rhombohedral ZrVI<sub>6</sub> in #146 / r2SCAN+rVV10 / net moment 3.00 μB/formula unit
orthorhombic Tl<sub>2</sub>HgI<sub>4</sub> in #55 / r2SCAN+rVV10 / net moment 0.00 μB/formula unit
monoclinic MnCoAs<sub>4</sub> in #10 / SCAN (remark: another spin order may be lower) / net moment 1.95 μB/formula unit
orthorhombic Ce<sub>2</sub>Si<sub>3</sub> in #44 / r²SCAN / net moment 0.00 μB/formula unit
orthorhombic La<sub>2</sub>MgO<sub>4</sub> in #55 / r²SCAN / net moment 0.00 μB/formula unit
orthorhombic EuPtIn in #62 / GGA-PBE / net moment 0.00 μB/formula unit
orthorhombic Mg<sub>2</sub>CoV<sub>2</sub>O<sub>8</sub> in #64 / PBE+U / net moment 3.00 μB/formula unit
triclinic Na<sub>5</sub>W<sub>14</sub>O<sub>44</sub> in #2 / r2SCAN+U / net moment 1.00 μB/formula unit
Hf2ZrVN4 in Pmmm / PBEsol+SOC (remark: another spin order may be lower) / net moment 1.34 μB/formula unit
Ca2(CN2)F2 in P-1 / HSE06 / net moment 0.00 μB/formula unit
TaCrP in Pnma / GGA-PBE / net moment 1.38 μB/formula unit
tetragonal PdPtAgHg in #139 / r²SCAN / net moment 0.00 μB/formula unit
trigonal AlCr<sub>7</sub>O<sub>12</sub> in #143 / r2SCAN+U / net moment 0.00 μB/formula unit
Bi2NiSiS6 in P1 / r2SCAN+rVV10 / net moment 0.00 μB/formula unit
cubic GdRh<sub>2</sub> in #227 / GGA-PBEsol / net moment 6.98 μB/formula unit
monoclinic Co<sub>8</sub>Pt<sub>3</sub> in #12 / SOGGA / net moment 15.09 μB/formula unit
orthorhombic La<sub>6</sub>MnSb<sub>15</sub> in #44 / r2SCAN+rVV10 / net moment 3.83 μB/formula unit
SrNi2Sb2 in I4/mmm / r²SCAN / net moment 0.00 μB/formula unit
tetragonal CsMg<sub>4</sub>Sb<sub>3</sub> in #123 / GGA-PBE / net moment 0.00 μB/formula unit
rhombohedral PdSe<sub>5</sub> in #148 / HSE06 / net moment 0.00 μB/formula unit
BaOs4Sb12 in Im-3 / r²SCAN / net moment 0.00 μB/formula unit
triclinic Cu<sub>3</sub>Nb<sub>2</sub>O<sub>8</sub> in #2 / r²SCAN / net moment 0.00 μB/formula unit
hexagonal Sc<sub>2</sub>CSb in #194 / r²SCAN / net moment 0.00 μB/formula unit
orthorhombic KRbCo<sub>4</sub>Se<sub>4</sub> in #65 / PBEsol+SOC (remark: another spin order may be lower) / net moment 3.40 μB/formula unit
Mn9Cu3C2N in P-3m1 / GGA-PBEsol (remark: another spin order may be lower) / net moment 19.50 μB/formula unit
Co2MoCl7 in Cmcm / GGA-PBE / net moment 0.00 μB/formula unit
trigonal YScNb<sub>2</sub>N<sub>4</sub> in #164 / r²SCAN / net moment 0.00 μB/formula unit
La3BiO6 in C2/c / HSE06 / net moment 0.00 μB/formula unit
chalcopyrite MgSiN<sub>2</sub> / HSE06 / net moment 0.00 μB/formula unit
monoclinic Ti<sub>2</sub>Ni<sub>2</sub>GeSi in #11 / r²SCAN / net moment 0.00 μB/formula unit
rock-salt AgBr / r2SCAN+rVV10 / net moment 0.00 μB/formula unit
monoclinic Rh<sub>4</sub>CoNi<sub>5</sub> in #12 / r2SCAN+rVV10 / net moment 9.92 μB/formula unit